| crystal | space group | method | result |
|---|---|---|---|
| PbMnCdF6 | P312 | DFT (PBEsol) | unit cell volume 144.2 Å³; number of atoms in the cell 9 |
| BaCaCu8P4 | C2/m, #12 | r2SCAN meta-GGA | volume of the unit cell 458.1 Å³; number of formula units Z 2 |
| NaRb2TlF6 | R-3, #148 | DFT (PBEsol) | unit cell volume (hexagonal axes, Z = 3) 514.8 Å³ |
| K2AlH5 | P4/mmm, #123 | DFT-LDA | volume of the unit cell 112.8 Å³; number of atoms in the cell 8 |
| ZrTiGe2 | P2/m | r2SCAN meta-GGA | volume of the conventional unit cell 70.61 Å³; number of formula units Z 1 |
| 1T-SnSe2 | P-3m1, #164 | HSE06+D3 | cell volume 79.71 Å³; number of atoms in the cell 3; volume per atom 26.57 Å³ |
| Zr6In4C3H2 | P3m1 | r2SCAN meta-GGA | volume of the unit cell 255.5 Å³; number of formula units Z 1 |
| ThPt2Si2 | I4/mmm, #139 | r2SCAN meta-GGA | unit cell volume (Z = 2) 179.6 Å³ |
| SnSi2Ge3 | Cc, #9 | r2SCAN meta-GGA | unit cell volume 562.8 Å³; number of formula units Z 4 |
| BaSr3Mg2Sb4 | Cm | DFT (PBEsol) | unit cell volume 685.9 Å³; number of atoms in the cell 20 |
| In4P3N | P-43m, #215 | DFT (PBE) | conventional cell volume (Z = 1) 188.2 Å³ |
| Zn2InF8 | P-1, #2 | r2SCAN+rVV10 | unit cell volume 138.8 Å³; number of formula units Z 1 |
| cinnabar HgTe | P3121 | PET-OMAD-S (machine-learned potential) | unit cell volume (6 atoms) 179.2 Å³ |
| TiS | I41md | B3PW91 | unit cell volume (8 atoms) 116.4 Å³; volume per atom 14.55 Å³ |
| AlInGa4P2As4 | C222, #21 | r2SCAN meta-GGA | volume of the unit cell (24 atoms) 546.3 Å³ |
| BaMgBiH | P3m1, #156 | DFT-LDA | conventional cell volume (4 atoms) 98.78 Å³ |